Calculated properties

MgHg3Te4 (I-42m, No. 121) was studied in r2SCAN+rVV10, where its volume of the unit cell equals 550.1 Å³ and its number of formula units Z equals 2.
HfCoGe (Pnma) was studied in MACE-MPA-0 (machine-learned potential), where its volume of the unit cell (Z = 4) equals 183.9 Å³ and its volume per atom equals 15.33 Å³.
Within HSE06+D3, CdI2-type zirconium diselenide is found to have a volume of the unit cell (3 atoms) of 71.25 Å³.
Within DFT (r2SCAN), KAu3Te4 (Pm-3n, No. 223) is found to have a volume of the unit cell of 481.3 Å³ and a number of formula units Z of 2.
Pb2Zn2SeTe3 (P-4m2, No. 115) was studied in DFT-PBEsol, where its volume of the unit cell equals 269.4 Å³, its number of atoms in the cell equals 8 and its volume per atom equals 33.68 Å³.
Within WC, SrMgAgZn (R3m) is found to have a volume of the unit cell (hexagonal axes, Z = 3) of 299.3 Å³ and a volume per atom of 24.94 Å³.
Within DFT-PBEsol, YSc (P-6m2, No. 187) is found to have a volume of the unit cell (2 atoms) of 54.76 Å³.
Within MS-PBEl, CaCu2Si2N (I4/mmm, No. 139) is found to have a volume of the unit cell (12 atoms) of 179.0 Å³ and a volume per atom of 14.92 Å³.
Ba2AgUO6 (I4/m, No. 87) was studied in DFT (r2SCAN), where its volume of the unit cell equals 319.6 Å³, its number of formula units Z equals 2 and its volume per atom equals 15.98 Å³.
Within hybrid DFT (HSE06), Rb2SeO2F4 (I4/mmm) is found to have a volume of the unit cell of 328.9 Å³, a number of formula units Z of 2 and a volume per atom of 18.27 Å³.
AgCd2GaSe4 (I-42m, No. 121) was studied in PET-OMat-S+D3(BJ) (machine-learned potential), where its volume of the unit cell equals 426.6 Å³ and its number of formula units Z equals 2.
Na3NbO8 (I-42m, No. 121) was studied in DFT-PBE, where its volume of the unit cell equals 313.2 Å³, its number of formula units Z equals 2 and its volume per atom equals 13.05 Å³.
tsumoite (bismuth monotelluride) was studied in r2SCAN+D4, where its volume of the unit cell equals 421.2 Å³ and its number of formula units Z equals 6.
Within DFT (r2SCAN), Hf2MoIr (Fm-3m, No. 225) is found to have a volume of the unit cell of 279.4 Å³ and a number of formula units Z of 4.
fluorite-type platinum dialuminide was studied in SevenNet-l3i5 (machine-learned potential), where its volume of the unit cell (Z = 4) equals 210.2 Å³.
KAu3S2 (R-3m, No. 166) was studied in vdW-DF-C09, where its volume of the unit cell (hexagonal axes, Z = 3) equals 386.8 Å³.